formula & space group & functional & electric field gradient V$_{zz}$ at W [×10²¹ V/m²] & tungsten electric field gradient (EFG) asymmetry parameter \\
\hline
tetragonal O$_3$W & P4/ncc, tetragonal & DFT-r2SCAN & 23.4 & 0.00 \\